Computed values

When Sn₂PbRb₃Cl₉ (P3̄m1) is calculated with r²SCAN+rVV10, the E_above_hull is 80 meV per atom, the energy of cohesion is 3.28 eV/atom, the ρ_calc is 3.31 g cm⁻³ and the SOC-corrected formation energy is -1.632 eV/atom. We ran DFT (r2SCAN) on ordered AlP₀.₅As₀.₅ (R3̄m) and found that its formation energy per atom is -0.4 eV/atom. We ran DFT (r2SCAN) on ordered Mg₃In₁.₅Al₀.₅ (P3̄m1) and found that its formation energy per atom is 0.0 eV/atom. When CrAlZnS₄ (Imma) is calculated with DFT (r2SCAN), the pressure coefficient of the highest-frequency mode is 7.1 cm-1/GPa, the Grüneisen parameter γi of the highest-wavenumber mode is 1.60, the minimum mode Grüneisen parameter for frequencies at or above 50 cm-1 is -0.2 and the B0 is 95 GPa. We ran r²SCAN+rVV10 on a (001) slab of GdRbTe₄ (P4/nbm) (top layer a half layer of Rb, then 2 Te) (remark: The ionisation energy lies outside the usual range, so it may be wrong) and found that its tensile surface stress τ averaged over in-plane directions is -0.1 N/m. We ran DFT (r2SCAN) on Rh₄Fe₃Ge (Im3̄m) and found that its ρ_calc is 10.15 g cm⁻³, its formation energy ΔEcp relative to the most competing phases is 34 meV per atom, its energy of cohesion is 5.25 eV/atom and its DOS at EF is 0.62 per eV per atom. When PtY₂GeSi (C2/m) is calculated with DFT (r2SCAN), the Curie temp. is 114 K, the MFA critical temperature Tc is 173 K, the θCW is 173 K and the magnon energy bandwidth is 275 meV. When amorphous Si63La37 oxynitride with 60% N is calculated with r²SCAN+rVV10 (remark: a learned potential made the glass), the ε∞ is 4.27 and the ε(0) is 15.7.